[DFT (r2SCAN)] GaTi₁₇O₃₆ [Cmmm, no. 65]: mean atomic volume = 10.4 Å³ per atom
[r2SCAN+rVV10] Cs₂Sr₂BiSb [P4mm, no. 99]: antimony 5s occupation number per atom = 1.8, antimony 5s band centre (filled states only, valence band top at zero) = -7.44 eV, antimony 5p occupation number per atom = 4.9, antimony 5p band centre (filled states only, valence band top at zero) = -0.57 eV
[r2SCAN+rVV10 and r2SCAN] MgGa₂Te₂Se₂ [C2, no. 5]: most intense Raman peak = 102 cm-1, percentage contribution of the strongest mode to the total integrated Raman intensity = 39, scattering efficiency of the strongest Raman line = 3900 ×10⁻⁹ per cm per sr, Raman scattering efficiency integrated over the whole spectrum = 10000 ×10⁻⁹ per cm per sr, mean ε∞ = 6.87
[r2SCAN+rVV10] Mg₃In₂O₆ [R3m, no. 160]: ΔHf = -2.38 eV atom⁻¹
[r2SCAN+rVV10] K₃Tl₅Br₈ [R3̄m, no. 166]: potassium 3p occupation number per atom = 6.0, potassium 3p band centre (filled states only, valence band top at zero) = -12.95 eV, thallium 6s occupation number per atom = 1.9, thallium 6s band centre (filled states only, valence band top at zero) = -4.02 eV, thallium 6p occupation number per atom = 0.8, bromine 4p occupation number per atom = 5.5
[r2SCAN+rVV10] amorphous Sb42As19Se39 (remark: a learned potential made the glass): dielectric constant (electronic part) = 14.7, ε(0) = 30.1
[r2SCAN+rVV10] CsTmS₂ [R3̄m, no. 166]: elastic stiffness C11 = 93.6 GPa, elastic stiffness C12 = 25.1 GPa, elastic stiffness C13 = 27.9 GPa, elastic stiffness C33 = 103 GPa, elastic stiffness C44 = 29.7 GPa, elastic stiffness C14 = 11.3 GPa
[r2SCAN+rVV10] Fr₂AgBiBr₆ [Fm3̄m, no. 225]: DOS effective mass md* of the conduction band = 0.75 m0, effective density of states for electrons at T = 300 K = 1.6e+19 per cm³, gap to the next-higher conduction band = 2.05 eV, effective mass of holes = 0.42 m0, mh* (DOS) = 1.1 m0, Nv at 300 K = 2.9e+19 per cm³
[DFT (r2SCAN)] FrTl₂In [P2₁/m, no. 11]: width of the hyperbolic region = 0.44 eV, mean interband ε″ (800–2500 nm) = 28
[r2SCAN+rVV10] (202̄1)-oriented TiOsP surface [P6̄2m, no. 189]: surface energy per unit area = 2.16 J/m^2
[DFT (r2SCAN)] Na₂TlCaF₈ [Pmmm, no. 47]: net magnetic moment μ = 0.08 Bohr magnetons per atom
[r2SCAN+U] TiVF6 [R-3], at 300 K: median MFP of heat-carrying phonons = 8.9 nm, median phonon group velocity (heat-carrying modes) = 2.9 km s⁻¹, κ-weighted median phonon relaxation time = 3.3 ps